DFT results

With r²SCAN+rVV10 with HSE06 band edges, we obtain for the Fe interstitial in 2H-tungsten diselenide (P6<sub>3</sub>/mmc) (Δμ at the growth limit of lowest defect ΔH<sub>f</sub>) a formation energy with Fermi level at valence band top (charge +2) of 1.83 eV, a formation energy with Fermi level at valence band top (charge +1) of 1.76 eV, a formation energy with Fermi level at valence band top (charge 0) of 2.77 eV, a formation energy with Fermi level at valence band top (charge -1) of 4.12 eV and a formation energy with Fermi level at valence band top (charge -2) of 5.74 eV.
With r²SCAN with HSE06 band edges, we obtain for a Cu-on-Zn antisite in kesterite-type copper zinc germanium sulfide (Δμ at the growth limit of lowest defect ΔH<sub>f</sub>) (remark: further charges may be stable) a formation energy with Fermi level at valence band top (charge -1) of 0.89 eV.
With r²SCAN with HSE06 band edges, we obtain for a Hf vacancy in Hf<sub>2</sub>MgO<sub>5</sub> (Cmcm) (Δμ at the growth limit of lowest defect ΔH<sub>f</sub>) a formation energy with Fermi level at valence band top (charge -4) of 17.19 eV.
Calculations on a La-on-Ca substitution in PbCl2-type calcium fluoride (Δμ at the growth limit of lowest defect ΔH<sub>f</sub>) with r²SCAN with HSE06 band edges (remark: further charges may be stable) yield a formation energy with Fermi level at valence band top (charge +1) of -7.07 eV.
With r²SCAN with HSE06 band edges, we obtain for a F interstitial in ZrF<sub>4</sub> (zirconium tetrafluoride) (P2<sub>1</sub>/c) (Δμ at the growth limit of lowest defect ΔH<sub>f</sub>) a formation energy with Fermi level at valence band top (charge +1) of 0.83 eV, a formation energy with Fermi level at valence band top (charge 0) of 2.39 eV and a formation energy with Fermi level at valence band top (charge -1) of 4.81 eV.
With r²SCAN+rVV10 with HSE06 band edges, we obtain for an O-on-Se substitution in In<sub>2</sub>Se<sub>3</sub> (indium(III) selenide) (Cc) (at (0.14, 0.27, 0.9) on Wyckoff site 4a, growth optimized to form this defect) a formation energy with Fermi level at valence band top (charge 0) of 0.95 eV and a formation energy with Fermi level at valence band top (charge -1) of 3.06 eV.
With r²SCAN with HSE06 band edges, we obtain for the H interstitial in ordered In<sub>0.5</sub>Al<sub>0.5</sub>P (P-4m2) (Δμ at the growth limit of lowest defect ΔH<sub>f</sub>) a formation energy with Fermi level at valence band top (charge +1) of 0.82 eV and a formation energy with Fermi level at valence band top (charge -1) of 3.34 eV.
Calculations on an As-on-O substitution in C-type dysprosium oxide (Δμ at the growth limit of lowest defect ΔH<sub>f</sub>) with r²SCAN with HSE06 band edges (remark: further charges may be stable) yield a formation energy with Fermi level at valence band top (charge +3) of -3.52 eV, a formation energy with Fermi level at valence band top (charge +2) of -1.34 eV, a formation energy with Fermi level at valence band top (charge +1) of 0.48 eV, a formation energy with Fermi level at valence band top (charge 0) of 3.87 eV and a formation energy with Fermi level at valence band top (charge -1) of 7.23 eV.
Calculations on a Cl vacancy in CCl<sub>2</sub>N<sub>2</sub>Sr<sub>2</sub> (C2/m) (Δμ at the growth limit of lowest defect ΔH<sub>f</sub>) with r²SCAN with HSE06 band edges yield a formation energy with Fermi level at valence band top (charge +1) of -3.06 eV, a formation energy with Fermi level at valence band top (charge 0) of 0.63 eV, a formation energy with Fermi level at valence band top (charge -1) of 5.41 eV and a formation energy with Fermi level at valence band top (charge -2) of 11.11 eV.
Calculations on the H interstitial in Al<sub>2</sub>GaP<sub>3</sub> (Cc) (Δμ at the growth limit of lowest defect ΔH<sub>f</sub>) with r²SCAN with HSE06 band edges yield a formation energy with Fermi level at valence band top (charge +1) of 0.94 eV, a formation energy with Fermi level at valence band top (charge 0) of 2.97 eV and a formation energy with Fermi level at valence band top (charge -1) of 3.51 eV.
Calculations on a Zn vacancy in ordered Cd<sub>0.5</sub>Zn<sub>0.5</sub>Se (R3m) (Δμ at the growth limit of lowest defect ΔH<sub>f</sub>) with r²SCAN+rVV10 with HSE06 band edges yield a formation energy with Fermi level at valence band top (charge +2) of 1.91 eV, a formation energy with Fermi level at valence band top (charge -1) of 2.24 eV and a formation energy with Fermi level at valence band top (charge -2) of 2.99 eV.
With r²SCAN+rVV10 with HSE06 band edges, we obtain for an Al-on-Mg substitution in Cu<sub>2</sub>GeMgTe<sub>4</sub> (I-42m) (Δμ at the growth limit of lowest defect ΔH<sub>f</sub>) a formation energy with Fermi level at valence band top (charge +1) of -0.11 eV and a formation energy with Fermi level at valence band top (charge 0) of 0.74 eV.
Calculations on a Sc-on-Mg substitution in Br<sub>4</sub>Li<sub>2</sub>Mg (Cmmm) (Δμ at the growth limit of lowest defect ΔH<sub>f</sub>) with r²SCAN with HSE06 band edges yield a formation energy with Fermi level at valence band top (charge +1) of -3.64 eV, a formation energy with Fermi level at valence band top (charge 0) of 0.45 eV, a formation energy with Fermi level at valence band top (charge -1) of 6.25 eV, a formation energy with Fermi level at valence band top (charge -2) of 12.09 eV and a formation energy with Fermi level at valence band top (charge -3) of 18.61 eV.
With r²SCAN+rVV10 with HSE06 band edges, we obtain for Ag vacancy in BaLaAgSe2S (Cmcm) (in the growth that favours it most) (remark: further charges may be stable) a formation energy with Fermi level at valence band top (charge +1) of 0.57 eV and a formation energy with Fermi level at valence band top (charge -1) of 1.42 eV.
With r²SCAN with HSE06 band edges, we obtain for a Li-on-Hg substitution in ordered Mg<sub>0.8</sub>Hg<sub>0.2</sub>S (R3m) (Δμ at the growth limit of lowest defect ΔH<sub>f</sub>) a formation energy with Fermi level at valence band top (charge -1) of 1.09 eV.
Calculations on an In-on-Ga antisite in Ag<sub>2</sub>GaInTe<sub>4</sub> (I-4) (Δμ at the growth limit of lowest defect ΔH<sub>f</sub>) with r²SCAN+rVV10 with HSE06 band edges yield a formation energy with Fermi level at valence band top (charge 0) of 0.04 eV.
Calculations on a N-on-O substitution in O<sub>4</sub>SnTi (Cm) (at (0.79, 0, 0.45) on Wyckoff site 2a, growth optimized to form this defect) with r²SCAN with HSE06 band edges yield a formation energy with Fermi level at valence band top (charge +3) of 0.00 eV, a formation energy with Fermi level at valence band top (charge +2) of 1.32 eV, a formation energy with Fermi level at valence band top (charge 0) of 2.86 eV and a formation energy with Fermi level at valence band top (charge -1) of 4.64 eV.
Calculations on a Se interstitial in AgBi<sub>2</sub>ClSe<sub>3</sub> (P2<sub>1</sub>/m) (Δμ at the growth limit of lowest defect ΔH<sub>f</sub>) with r²SCAN+rVV10 with HSE06 band edges (remark: further charges may be stable) yield a formation energy with Fermi level at valence band top (charge +2) of 0.99 eV, a formation energy with Fermi level at valence band top (charge +1) of 1.68 eV and a formation energy with Fermi level at valence band top (charge 0) of 1.62 eV.
Calculations on S vacancy in Li2CdSnS4 (Pmn21) (site 2a at 0 0.68 0.63, in the growth that favours it most) with r²SCAN with HSE06 band edges (remark: further charges may be stable) yield a formation energy with Fermi level at valence band top (charge +2) of -1.15 eV, a formation energy with Fermi level at valence band top (charge +1) of 0.04 eV, a formation energy with Fermi level at valence band top (charge 0) of 1.08 eV, a formation energy with Fermi level at valence band top (charge -1) of 4.38 eV and a formation energy with Fermi level at valence band top (charge -2) of 7.91 eV.
Calculations on the Ni interstitial in polar orthorhombic zirconia (Δμ at the growth limit of lowest defect ΔH<sub>f</sub>) with r²SCAN with HSE06 band edges (remark: further charges may be stable) yield a formation energy with Fermi level at valence band top (charge +4) of -4.69 eV, a formation energy with Fermi level at valence band top (charge +3) of -3.86 eV, a formation energy with Fermi level at valence band top (charge +2) of -2.61 eV, a formation energy with Fermi level at valence band top (charge +1) of -0.12 eV, a formation energy with Fermi level at valence band top (charge 0) of 3.68 eV and a formation energy with Fermi level at valence band top (charge -1) of 8.56 eV.
Calculations on a S-on-F substitution in FMoO<sub>4</sub>Tm (C2/m) (Δμ at the growth limit of lowest defect ΔH<sub>f</sub>) with r²SCAN with HSE06 band edges (remark: further charges may be stable) yield a formation energy with Fermi level at valence band top (charge +3) of -5.01 eV, a formation energy with Fermi level at valence band top (charge +2) of -3.33 eV, a formation energy with Fermi level at valence band top (charge +1) of -1.14 eV, a formation energy with Fermi level at valence band top (charge 0) of 2.26 eV and a formation energy with Fermi level at valence band top (charge -1) of 5.63 eV.
With r²SCAN+rVV10 with HSE06 band edges, we obtain for a Te vacancy in As<sub>2</sub>Ge<sub>2</sub>Te<sub>5</sub> (P-3m1) (2d position, fractional coordinates 1/3, 2/3, 0.41, growth conditions that best promote this defect) (remark: further charges may be stable) a formation energy with Fermi level at valence band top (charge +2) of 0.64 eV, a formation energy with Fermi level at valence band top (charge +1) of 0.69 eV and a formation energy with Fermi level at valence band top (charge 0) of 1.04 eV.
With r²SCAN with HSE06 band edges, we obtain for a Cu vacancy in Cu<sub>3</sub>Sb<sub>4</sub>Y<sub>3</sub> (I-43d) (Δμ at the growth limit of lowest defect ΔH<sub>f</sub>) a formation energy with Fermi level at valence band top (charge 0) of 0.64 eV and a formation energy with Fermi level at valence band top (charge -1) of 0.65 eV.
With r²SCAN with HSE06 band edges, we obtain for N on O's site in Pb2ZrTiO6 (P4mm) (site 4d at 0.26 0.26 0.35, in the growth that favours it most) a formation energy with Fermi level at valence band top (charge +2) of 1.59 eV, a formation energy with Fermi level at valence band top (charge 0) of 3.63 eV and a formation energy with Fermi level at valence band top (charge -1) of 4.44 eV.
Calculations on an O vacancy in YAM (YAM) (Wyck. 4e, frac. coords 0.08 0.51 0.39, defect's lowest-energy growth limit) with r²SCAN with HSE06 band edges (remark: further charges may be stable) yield a formation energy with Fermi level at valence band top (charge +2) of -6.56 eV, a formation energy with Fermi level at valence band top (charge +1) of -3.03 eV and a formation energy with Fermi level at valence band top (charge 0) of 1.56 eV.
Calculations on Sb on Sn's site in SnTe3O8 (Ia-3) (in the growth that favours it most) with r²SCAN with HSE06 band edges yield a formation energy with Fermi level at valence band top (charge +1) of -2.87 eV and a formation energy with Fermi level at valence band top (charge -1) of 3.90 eV.
Calculations on interstitial H in Te (R-3) (in the growth that favours it most) with r²SCAN+rVV10 with HSE06 band edges yield a formation energy with Fermi level at valence band top (charge +1) of 1.00 eV and a formation energy with Fermi level at valence band top (charge -1) of 2.01 eV.
Calculations on an As-site vacancy in CuGa₂AsSe₂ (I-4m2) (under the most favorable growth conditions for the defect) with r²SCAN with HSE06 band edges yield a formation energy with Fermi level at valence band top (charge -1) of 3.04 eV, a formation energy with Fermi level at valence band top (charge -2) of 4.78 eV and a formation energy with Fermi level at valence band top (charge -3) of 5.44 eV.
Calculations on the H interstitial in BiInS<sub>3</sub> (P2<sub>1</sub>/m) (Δμ at the growth limit of lowest defect ΔH<sub>f</sub>) with r²SCAN+rVV10 with HSE06 band edges yield a formation energy with Fermi level at valence band top (charge +1) of -0.14 eV and a formation energy with Fermi level at valence band top (charge -1) of 3.25 eV.
Calculations on an Al-on-Si substitution in As<sub>3</sub>SbSi<sub>2</sub>Zn<sub>2</sub> (C2) (Δμ at the growth limit of lowest defect ΔH<sub>f</sub>) with r²SCAN with HSE06 band edges yield a formation energy with Fermi level at valence band top (charge 0) of 0.60 eV and a formation energy with Fermi level at valence band top (charge -1) of 0.62 eV.
Calculations on an O vacancy in Li<sub>2</sub>Mg<sub>2</sub>O<sub>12</sub>S<sub>3</sub> (Pbcn) (Wyckoff position 8d at (0.18, 0.17, 0.74), chemical potential limit that minimizes the defect formation energy) with r²SCAN with HSE06 band edges (remark: further charges may be stable) yield a formation energy with Fermi level at valence band top (charge +2) of -1.85 eV, a formation energy with Fermi level at valence band top (charge +1) of -0.47 eV and a formation energy with Fermi level at valence band top (charge 0) of 1.18 eV.
Calculations on a S-on-Cd antisite in Cd<sub>2</sub>MgS<sub>3</sub> (Imm2) (Δμ at the growth limit of lowest defect ΔH<sub>f</sub>) with r²SCAN with HSE06 band edges yield a formation energy with Fermi level at valence band top (charge +3) of 1.45 eV, a formation energy with Fermi level at valence band top (charge +2) of 1.08 eV, a formation energy with Fermi level at valence band top (charge +1) of 1.34 eV, a formation energy with Fermi level at valence band top (charge 0) of 2.14 eV, a formation energy with Fermi level at valence band top (charge -1) of 4.07 eV and a formation energy with Fermi level at valence band top (charge -2) of 6.38 eV.